At the r2SCAN meta-GGA level, LaZnSbO (P4/nmm) shows a unit-cell volume of 171.4 Å³ and a number of formula units Z of 2.

According to r2SCAN meta-GGA, Au3 Cu2 Zn3 (P$\bar{6}$2m) has a unit-cell volume (8 atoms) of 122.2 Å³ and a volume per atom of 15.27 Å³.

At the DFT (PBEsol) level, Ag1 Pb1 Sm1 (P6$_3$mc) shows a unit-cell volume of 152.8 Å³ and a number of formula units Z of 2.

At the HSE06+D3 level, Sb2 Se5 Si1 (P$\bar{1}$) shows a unit-cell volume (16 atoms) of 406.4 Å³.

According to revPBE, Pt1 S2 (Pnnm) has a unit-cell volume (6 atoms) of 112.1 Å³.

According to r2SCAN meta-GGA, Zr8Pd3In (P4/mmm) has a unit-cell volume of 248.9 Å³ and a number of atoms in the cell of 12.

At the MACE-MPA-0 (machine-learned potential) level, VTa (R-3m) shows a unit-cell volume (hexagonal axes, Z = 3) of 98.19 Å³ and a volume per atom of 16.37 Å³.

At the DFT (PBEsol) level, Ba4 Br1 Sb1 Te2 (I4/mmm) shows a unit-cell volume (Z = 2) of 657.3 Å³.

At the PET-OMat (a learned potential that was trained on PBE), at its own relaxed structure and not DFT's level, L12 LaPd3 (Pm-3m) shows a unit-cell volume (Z = 1) of 75.68 Å³ and a volume per atom of 18.92 Å³.

According to r²SCAN+rVV10+SOC, Hf1 S2 Se2 Ta1 (C2/m) has a unit-cell volume of 268.0 Å³ and a number of atoms in the cell of 12.

According to r²SCAN+rVV10, AgCN$_4$H$_4$ (P$\bar{1}$) has a unit-cell volume (Z = 2) of 186.6 Å³.

According to vdW-DF3-opt2, AuGaSe2 (I-42d) has a unit-cell volume (Z = 4) of 397.6 Å³.